At the DFT-HSE06 level, NiCoO3 [R3] shows a largest atomic magnetic moment of 1.64 μB and a μ_0M_s of 0.27 T. At the DFT-HSE06 level, Cu2InGaO4 [R-3m] shows an E_f of -1.3 eV per atom. According to DFT-r2SCAN, RaOs2O6 [Cmcm] has an E_f of -1.6 eV per atom. According to DFT-r2SCAN, RhCuAl2 [P4/mmm] has a magnetic moment of 0.0 Bohr magnetons per atom.